DFT results

Within DFT-PBEsol, SnGe₅ in Imm2 is found to have a conventional cell volume (12 atoms) of 296.0 Å³.